[DFT (r2SCAN)] EuRa₂TeO₆ (Fm3̄m, No. 225): fraction of incident sunlight absorbed by an opaque specimen = 87 %, luminous transmittance T_lum for a 10 nm thin film = 94 %, mean imaginary dielectric constant ε₂ due to interband transitions at wavelengths of 800 to 2500 nm = 3.4